First-principles data

PBEsol, with HSE06's band energies gives WSeS (#187) (carriers: holes) a hole momentum relaxation time of 190 fs and a p-type Seebeck coefficient magnitude predicted by that model for 10¹⁸ carriers/cm³ of 390 uV/K.